tetragonal VFe2Ni [#123] by r2SCAN → 400–700 nm absorption cross section per volume of a sphere in water in the small-particle limit 8.8 μm²/μm³, 700–1350 nm absorption cross section per volume of a sphere in water in the small-particle limit 3.2 μm²/μm³
BaHfAl [Pmmm] by r2SCAN → density ρ 5.47 g cm⁻³, E_hull (compound itself excluded from the hull) 201 meV atom⁻¹, cohesive energy of the solid 4.11 eV atom⁻¹, DOS at EF 0.78 per eV per atom
tetragonal TaAs (tantalum arsenide) [#109] by r2SCAN → formation energy -0.64 eV atom⁻¹
trigonal CoNi3Fe2 [#156] by N12 → magnetization M 1.36 μ_B/atom
trigonal HgBr2 (mercuric bromide) [#164], conduction electrons by HSE06 + SOC → thermopower S with 1e+18 carriers/cm³ at 300 K -321 uV/K, thermopower S with 1e+19 carriers/cm³ at 300 K -142 uV/K, thermopower S with 1e+20 carriers/cm³ at 300 K -38 uV/K
Ca4TiO5 [R-3m] by r2SCAN (remark: the magnetic order is undecided) → maximum magnetic moment on an individual atom 1.13 μ_B, volume magnetization μ0M 0.00 T
monoclinic Cs2SiS3 [#12], hole carriers by HSE06 + SOC (remark: The holes are so heavy that they may hop rather than move in bands, which the calculation assumes) → thermopower S with 1e+18 carriers/cm³ at 900 K 803 uV/K, thermopower S with 1e+19 carriers/cm³ at 900 K 604 uV/K, thermopower S with 1e+20 carriers/cm³ at 900 K 406 uV/K, thermopower S with 1e+21 carriers/cm³ at 900 K 208 uV/K
monoclinic PrCuS2 [#14], at 300 K by r2SCAN → grain-interior phonon thermal conductivity parallel to a at 100 nm grain size 0.83 W m-1 K-1, b-axis lattice thermal conductivity of a single 100 nm grain 1.0 W m-1 K-1, lattice contribution to the thermal conductivity along c within one grain of size 100 nm 0.93 W m-1 K-1
orthorhombic CsPr2Ag3Te5 [#63] by r2SCAN+rVV10 → phonon contribution to the Helmholtz free energy (T = 50 K) 15 meV atom⁻¹, phonon contribution to the Helmholtz free energy (T = 100 K) 6 meV atom⁻¹, phonon contribution to the Helmholtz free energy (T = 200 K) -27 meV atom⁻¹, phonon contribution to the Helmholtz free energy (T = 298 K) -73 meV atom⁻¹, phonon contribution to the Helmholtz free energy (T = 600 K) -255 meV atom⁻¹, phonon contribution to the Helmholtz free energy (T = 1000 K) -558 meV atom⁻¹
Ni3CdN [Pm-3m] by PBEsol+DMFT at 600 K with a fixed double counting, paramagnetic → band gap of the paramagnetic state from DMFT 0.0 eV, m*/m_band (DMFT) 1.47, DMFT electronic specific heat coefficient per formula unit 10.1 mJ/(mol K²), largest instantaneous local magnetic moment along one axis from DMFT 1.01 μ_B, largest long-lived local moment of the paramagnet along a single axis from dynamical mean-field theory 0.10 μ_B
trigonal ZnRhPuO6 [#163] by r2SCAN shifted to the HSE06 gap → long-wavelength refractive index 2.91, ion-clamped dielectric constant 8.44, n at 589 nm 3.49, static electronic birefringence 0.591, birefringence at 589 nm 0.640, optical absorption edge at 1 μm⁻¹ (direct transitions only) 1.82 eV
D022 NbPd3 (001) surface [#139], outermost layer 2 Pd, subsurface NbPd by r2SCAN → work function 4.34 eV
orthorhombic ZrRhGe [#62] by r2SCAN → volume per atom 16.7 Å³ per atom
hexagonal Ta6MnSn2 [#189] by r2SCAN → mean imaginary part of the interband dielectric function from 800 to 2500 nm 39
monoclinic K2Cu3As4O12 [#12] by r2SCAN → formation energy -1.35 eV atom⁻¹
NaGe3P3 [Pmc21] by r2SCAN + SOC → relaxation-time-normalized electrical conductivity of the undoped crystal parallel to the a axis at 900 K 0.0014 ×10¹⁸ per Ω m s, undoped conductivity σ along lattice vector b divided by scattering time τ at 900 K 0.0010 ×10¹⁸ per Ω m s, σc/τ (undoped, 900 K) 0.0017 ×10¹⁸ per Ω m s
rhombohedral NaMnCl3 (sodium manganese trichloride) [#148] by HISS (remark: without LO-TO splitting) → maximum zone-center phonon frequency (no LO-TO splitting) 241 cm^-1
orthorhombic PdPtS2 [#53] by r2SCAN + SOC → spin splitting of the valence band 0.00 meV, linear spin-splitting coefficient for holes 0.00 eV Å, spin-orbit-induced spin splitting in the conduction band 0.00 meV, k-linear conduction-band spin-splitting coefficient 0.00 eV Å
YbPdH3 [Pm-3m] by r2SCAN → absolute Raman scattering efficiency of the strongest line 0 ×10⁻⁹ per cm per sr, Raman efficiency (total) 0 ×10⁻⁹ per cm per sr
orthorhombic MgNiSi3 [#65] by r2SCAN → reflectivity at 450 nm 50 %, reflectivity at 550 nm 48 %, reflectivity at 633 nm 49 %, reflectivity at 650 nm 50 %
monoclinic Cs2AcBiSe4 [#10] by r2SCAN + SOC → spin splitting of the valence band 0.00 meV, linear spin-splitting coefficient for holes 0.00 eV Å, spin-orbit-induced spin splitting in the conduction band 0.00 meV, k-linear conduction-band spin-splitting coefficient 0.00 eV Å
orthorhombic Na3Br2Cl [#71] by r2SCAN+rVV10 → K0 26 GPa
tetragonal Rb2NbBr5Cl [#107] by r2SCAN+rVV10 → volume per atom 31.5 Å³ per atom
hexagonal Ti4AlGeC2 [#187] by r2SCAN → K0 155 GPa
In0.5625Ga0.4375As0.1875Sb0.8125–InSb0.4375As0.5625 heterointerface, strained to In0.375Ga0.625Sb (001) by HSE06 + SOC (remark: a layer has next to no gap) → conduction band lineup (InSb0.4375As0.5625 measured from In0.5625Ga0.4375As0.1875Sb0.8125) -0.303 eV, valence band lineup (In0.5625Ga0.4375As0.1875Sb0.8125 measured from InSb0.4375As0.5625) 0.174 eV, calculated band gap Eg of In0.5625Ga0.4375As0.1875Sb0.8125 0.157 eV, calculated band gap Eg of InSb0.4375As0.5625 0.029 eV
orthorhombic Mg2SiO4 (magnesium orthosilicate) [#36] by LC-ωPBE → calculated band-gap energy 12.63 eV [measured: Mg2SiO4 (forsterite, Pnma): band gap = 7.8 eV]
monoclinic calcium gallate, Ca self-interstitial, in the growth that favours it most by r2SCAN with HSE06 band edges (remark: further charges may be stable) → formation energy (charge +2, Fermi level at VBM) -5.50 eV, formation energy (charge 0, Fermi level at VBM) 4.03 eV
tetragonal Ca7Ni4Sn13 (110) surface [#83], outermost layer Ca3Sn, subsurface Sn and, on the other side, outermost layer Sn, subsurface Ni by r2SCAN → avg. surface energy γs 0.80 J m-2, mean tensile surface stress τ (in-plane average) 0.7 N/m
triclinic C14H10N4O4 [#2], at 1 GPa by HSE06+BSE → binding energy Eb of the lowest-energy direct exciton 2.822 eV
monoclinic ZnGa2S2Te2 [#5] by PBEsol → lowest Γ-point phonon frequency excluding acoustic modes (imaginary reported as negative) 65.00 cm^-1
rhombohedral Cu2O3 (copper(III) oxide) [#167] by HSE06 → ion-clamped dielectric constant 14.0, n 3.74, double refraction 0.424, optical reflectivity at photon energies below Eg 0.334, electronic polarisability 9.08 Å³ per formula unit
K3PbPu3Se8 [R-3m] by HSE06 → calculated minimum direct band gap 0.20 eV